Zn₂Rh₃V (P4/mmm) | r2SCAN | shear modulus: 83.8 GPa | Young's modulus: 222 GPa | Poisson ratio: 0.32 | density: 10.1 g/cm³ | hydrostatic bulk modulus: 210 GPa | universal anisotropy index: 0.57
PtYCa₂ (Amm2) | r2SCAN | shear modulus: 18.9 GPa | Young's modulus: 48.2 GPa | Poisson ratio: 0.28 | density: 4.68 g/cm³ | hydrostatic bulk modulus: 33.4 GPa | universal anisotropy index: 0.45
ordered HfGe₀.₅Si₀.₅O₄ (I4̄) | r2SCAN | shear modulus: 108 GPa | Young's modulus: 284 GPa
CaC₁₂ (P6/mmm) | r²SCAN+rVV10 | shear modulus: 104 GPa | Young's modulus: 254 GPa
CoFe₃P₄ (Pm) | r2SCAN | shear modulus: 142 GPa | Young's modulus: 340 GPa | Poisson ratio: 0.20 | density: 6.45 g/cm³ | hydrostatic bulk modulus: 185 GPa | universal anisotropy index: 0.15
Zn₂MgSc₂ (P4/mbm) | r2SCAN | shear modulus: 45.1 GPa | Young's modulus: 112 GPa | Poisson ratio: 0.24 | density: 4.15 g/cm³ | hydrostatic bulk modulus: 71.0 GPa | universal anisotropy index: 1.0
ordered Sr₀.₅Ca₁.₅Pt (Pmc2₁) | r2SCAN | shear modulus: 18.2 GPa | Young's modulus: 48.3 GPa | Poisson ratio: 0.33 | density: 6.10 g/cm³ | hydrostatic bulk modulus: 47.3 GPa | universal anisotropy index: 0.47
Ru₅MnSc₆ (Immm) | r2SCAN | shear modulus: 56 GPa | Young's modulus: 148 GPa
antiperovskite PbYb₃O | r2SCAN | shear modulus: 49 GPa | Young's modulus: 118 GPa
lithium monosilicide (LiSi) (I4₁/a) | r2SCAN | shear modulus: 40.6 GPa | Young's modulus: 98.0 GPa | Poisson ratio: 0.21 | density: 1.87 g/cm³ | hydrostatic bulk modulus: 55.7 GPa | universal anisotropy index: 0.41 [expt.: density 1.852 g/cm³]
Ag₂BaO₄ (I4₁/a) | r²SCAN+U | shear modulus: 31 GPa | Young's modulus: 83 GPa
Tl2BaTe2 (R-3m) | r²SCAN+rVV10 | shear modulus: 13.9 GPa | Young's modulus: 35.2 GPa | Poisson ratio: 0.27 | density: 6.97 g/cm³ | hydrostatic bulk modulus: 24.7 GPa | universal anisotropy index: 3.5